| compound | symmetry | functional | result |
|---|---|---|---|
| ZrTi2Ni2Pd2As4 | Pm, No. 6 | r²SCAN | elastic constant (C44) 68.5 GPa; elastic constant (C55) 63.5 GPa; elastic constant (C66) 71.1 GPa; elastic constant (C15) -3.1 GPa; elastic constant (C25) 2.1 GPa; elastic constant (C35) -8.4 GPa |
| Pb2V2O5(SeO3)2 | P-1, No. 2 | r2SCAN+rVV10, corrected for spin-orbit coupling | formation energy -1.70 eV/atom |